DFT results

crystal & symmetry & method & N(E$_{F}$) [per eV per atom] \\
\hline
CaEuAu$_{2}$Ge$_{2}$ & #44 & DFT (r2SCAN) & 0.35 \\
V$_{2}$NiAu & #123 & DFT (r2SCAN) & 0.95 \\
V$_{2}$PtN & #63 & DFT (r2SCAN) & 0.68 \\
Pt$_{4}$B$_{3}$ & #15 & DFT (r2SCAN) & 0.25 \\
TaVB & #62 & DFT (r2SCAN) & 0.54 \\
Nb$_{2}$NiCu & #123 & DFT (r2SCAN) & 0.76 \\
Fe$_{3}$GaSn$_{2}$ & #191 & DFT (r2SCAN) & 0.31 \\
Mg$_{4}$Ni$_{2}$GaAl & #187 & DFT (r2SCAN) & 0.32 \\